formula	symmetry	theory	net magnetic moment μ [μB per atom]
C14H12CuN8S2	C2/c	r2SCAN+rVV10	0.00
ordered Sn0.6Ge0.4	#82	DFT (r2SCAN)	0.00